{"compound": "Ga1 O4 Rh1 Zn1", "space_group": "Imma, orthorhombic", "method": "r2SCAN", "magnetic moment [μB/formula unit]": 0.00}
{"compound": "Ge2 Mn1", "space_group": "I4/mcm, tetragonal", "method": "r2SCAN", "remark": "other calculations of this phase find no net moment", "net magnetic moment [μB/formula unit]": 2.10}
{"compound": "Mn1 O6 Sr2 Ti1", "space_group": "Fm-3m, cubic", "method": "revPBE", "remark": "other calculations of this phase find no net moment", "net moment [μB/formula unit]": 3.0}
{"compound": "B3 Hg2 Ir4", "space_group": "Amm2, orthorhombic", "method": "r2SCAN+rVV10", "magnetic moment per formula unit [μB]": 0.00}
{"compound": "Fe1 Ir4 La2 Si3", "space_group": "P-4m2, tetragonal", "method": "PBEsol", "remark": "not the ground state", "magnetic moment per formula unit [μB]": 2.19}
{"compound": "F7 Gd2 Na1", "space_group": "C2/m, monoclinic", "method": "PBE", "total spin moment [μB per formula unit]": 0.00}
{"compound": "Tb2Ni2Al", "space_group": "Immm", "method": "r2SCAN", "remark": "4f moments left out", "total magnetic moment [μB/formula unit]": 0.00}
{"compound": "ZrAg3", "space_group": "I4/mmm", "method": "r2SCAN", "total spin moment [μB/formula unit]": 0.00}
{"compound": "V3P2Se3", "space_group": "P-62m", "method": "PBEsol", "remark": "another spin order may be lower", "magnetic moment [μB/formula unit]": 2.18}
{"compound": "O1 S3 Si2", "space_group": "P-31m, trigonal", "method": "r2SCAN+rVV10", "total spin moment [μB per formula unit]": 0.00}
{"compound": "Bi24 Sb7 Te48 Ti1", "space_group": "Cm, monoclinic", "method": "r2SCAN+rVV10", "remark": "the magnetic order is undecided", "magnetic moment [μB per formula unit]": 1.00}
{"compound": "CsRb3RhO4", "space_group": "Cm", "method": "PBEsol", "remark": "another spin order may be lower", "magnetic moment [μB/formula unit]": 3.00}